DFT results

r2SCAN+rVV10 predicts that tetragonal BiAc2N in P4/nmm, no. 129 has a n(Bi 6p) per atom summed over filled states of 3.6, a centroid of the occupied Bi 6p PDOS (E_VBM = 0) of -1.40 eV, a n(N 2p) per atom summed over filled states of 3.8 and a centroid of the occupied N 2p PDOS (E_VBM = 0) of -2.13 eV.

r2SCAN predicts that tetragonal HfMgSb in P4/nmm, no. 129 has a n(Hf 5d) per atom summed over filled states of 3.4, a centre of gravity of the occupied Hf 5d states with respect to the Fermi energy of -1.67 eV, a n(Sb 5s) per atom summed over filled states of 1.6, a centre of gravity of the occupied Sb 5s states with respect to the Fermi energy of -9.80 eV, a n(Sb 5p) per atom summed over filled states of 4.2 and a centre of gravity of the occupied Sb 5p states with respect to the Fermi energy of -3.10 eV.

r2SCAN gives tetragonal Ga2Mg2La in I4/mmm, no. 139 a n(Ga 4p) per atom summed over filled states of 2.9 and a centre of gravity of the occupied Ga 4p states with respect to the Fermi energy of -1.95 eV.

r2SCAN predicts that Hf3VMn8 in P3m1 has a n(Hf 5d) per atom summed over filled states of 3.3, a centre of gravity of the occupied Hf 5d states with respect to the Fermi energy of -2.01 eV, a n(V 3d) per atom summed over filled states of 3.8, a centre of gravity of the occupied V 3d states with respect to the Fermi energy of -1.48 eV, a n(Mn 3d) per atom summed over filled states of 5.7 and a centre of gravity of the occupied Mn 3d states with respect to the Fermi energy of -2.85 eV.